First-principles data

intermetallic Sc2AgAl (space group Fm-3m) was studied in DFT (r2SCAN), where its ε1 at 633 nm equals -0.12 and its dielectric loss factor ε″ at 633 nm wavelength equals 15.

intermetallic Y2MgIr2 (space group C2/c) was studied in DFT (r2SCAN), where its ε1 at 633 nm equals 2.4 and its dielectric loss factor ε″ at 633 nm wavelength equals 19.

Pt6InAs (space group P4/mmm) was studied in DFT (r2SCAN), where its ε1 at 633 nm equals 3.3 and its dielectric loss factor ε″ at 633 nm wavelength equals 33.

MgPt3Cu2 (space group Cmmm) was studied in DFT (r2SCAN), where its ε1 at 633 nm equals -7.6 and its dielectric loss factor ε″ at 633 nm wavelength equals 17.

Within DFT (r2SCAN), zirconium silicide (Zr2Si) (space group I4/mcm) is found to have an ε1 at 633 nm of 1.9 and a dielectric loss factor ε″ at 633 nm wavelength of 20.

titanium zinc germanide (Ti2Zn5Ge) (space group Pbam) was studied in DFT (r2SCAN), where its ε1 at 633 nm equals 6.0 and its dielectric loss factor ε″ at 633 nm wavelength equals 19.

intermetallic NbMnNiPt (space group Pmmm) was studied in DFT (r2SCAN), where its ε1 at 633 nm equals 7.2 and its dielectric loss factor ε″ at 633 nm wavelength equals 37.

manganese tantalum germanide (Mn2TaGe) (space group I4/mmm) was studied in DFT (r2SCAN), where its ε1 at 633 nm equals -0.69 and its dielectric loss factor ε″ at 633 nm wavelength equals 27.

Within DFT (r2SCAN), A15 Mo3Si (space group Pm-3n) is found to have an ε1 at 633 nm of 7.1 and a dielectric loss factor ε″ at 633 nm wavelength of 33.

intermetallic SrY2Ir9 (space group R-3m) was studied in DFT (r2SCAN), where its ε1 at 633 nm equals -10 and its dielectric loss factor ε″ at 633 nm wavelength equals 33.

manganese cobalt nitride (MnCo3N) (space group Pm-3m) was studied in DFT (r2SCAN), where its ε1 at 633 nm equals 12 and its dielectric loss factor ε″ at 633 nm wavelength equals 17.

iron cobalt aluminum silicide (FeCoAlSi) (space group Pmmm) was studied in DFT (r2SCAN), where its ε1 at 633 nm equals 4.9 and its dielectric loss factor ε″ at 633 nm wavelength equals 17.

intermetallic CuInGa (space group Pmmm) was studied in DFT (r2SCAN), where its ε1 at 633 nm equals -21 and its dielectric loss factor ε″ at 633 nm wavelength equals 43.

lanthanum rhodium indium boride (La2Rh5InB2) (space group P4/mbm) was studied in DFT (r2SCAN), where its ε1 at 633 nm equals 6.1 and its dielectric loss factor ε″ at 633 nm wavelength equals 17.

intermetallic Ba2Pd4ZnGa3 (space group P-4m2) was studied in DFT (r2SCAN), where its ε1 at 633 nm equals -8.2 and its dielectric loss factor ε″ at 633 nm wavelength equals 11.

Within DFT (r2SCAN), Ti2TaGaC2 (space group P63/mmc) is found to have an ε1 at 633 nm of 2.1 and a dielectric loss factor ε″ at 633 nm wavelength of 22.

intermetallic WMoRuRh (space group Pmmm) was studied in DFT (r2SCAN), where its ε1 at 633 nm equals -4.1 and its dielectric loss factor ε″ at 633 nm wavelength equals 38.

Within DFT (r2SCAN), ScPd9Ag2 (space group P4/mmm) is found to have an ε1 at 633 nm of -8.3 and a dielectric loss factor ε″ at 633 nm wavelength of 18.

nickel rhodium selenide (NiRh3Se8) (space group C2/m) was studied in r2SCAN+rVV10, where its ε1 at 633 nm equals 1.1 and its dielectric loss factor ε″ at 633 nm wavelength equals 17.

V4Mo3Sn (space group P4/mmm) was studied in DFT (r2SCAN), where its ε1 at 633 nm equals 3.3 and its dielectric loss factor ε″ at 633 nm wavelength equals 29.

Within DFT (r2SCAN), intermetallic ZrNiRhGa (space group I-4m2) is found to have an ε1 at 633 nm of 13 and a dielectric loss factor ε″ at 633 nm wavelength of 27.

strontium rhodium copper antimonide (SrRhCuSb2) (space group P4/nmm) was studied in DFT (r2SCAN), where its ε1 at 633 nm equals -3.0 and its dielectric loss factor ε″ at 633 nm wavelength equals 10.

Within DFT (r2SCAN), barium palladium oxide (BaPdO2) (space group P4/mmm) is found to have an ε1 at 633 nm of 3.2 and a dielectric loss factor ε″ at 633 nm wavelength of 1.4.

barium platinum indium silicide (Ba2Pt6InSi) (space group C2/m) was studied in DFT (r2SCAN), where its ε1 at 633 nm equals 4.6 and its dielectric loss factor ε″ at 633 nm wavelength equals 20.